Compound, Space group, Method, Field gradient Vzz (Mg) [×10²¹ V/m²], Field gradient's asymmetry (Mg), Quadrupole coupling size (Mg) [MHz], Highest NQR line (Mg) [MHz], Field gradient Vzz (Mn) [×10²¹ V/m²], Field gradient's asymmetry (Mn)
MgCo5MnO12, P1, r2SCAN+U+rVV10, -0.82, 0.05, 3.93, 1.18, 1.47, 0.05